lead sulfide (PbS) (space group Cmcm), (010) slab, Pb termination above S / r2SCAN+rVV10 / computed energy gap at the surface: 1.33 eV